Simulation summary

We ran r²SCAN+rVV10 on PuSI (Pmmn, orthorhombic) and found that its enthalpy of formation is -1.78 eV/atom.
When UPtGe (P-62m) is calculated with DFT (PBEsol), the enthalpy of formation is -0.44 eV/atom.
We ran optB88-vdW on CsAuZnTe2 (Cmme, orthorhombic) and found that its enthalpy of formation is -0.66 eV/atom.
When Ni2Pd5Au5 (C2/m) is calculated with DFT (r2SCAN), the enthalpy of formation is -0.04 eV/atom.
We ran r²SCAN+rVV10 on K2PuSbS4 (P2/m) and found that its enthalpy of formation is -1.39 eV/atom.
When Ca3Ag7Ga4 (C2/m, monoclinic) is calculated with DFT (r2SCAN), the enthalpy of formation is -0.29 eV/atom.
We ran r²SCAN+D3(BJ) on Sc4H11F (Cm, monoclinic) and found that its enthalpy of formation is -0.90 eV/atom.
When Hf3NiC (Cmcm) is calculated with DFT (r2SCAN), the enthalpy of formation is -0.66 eV/atom.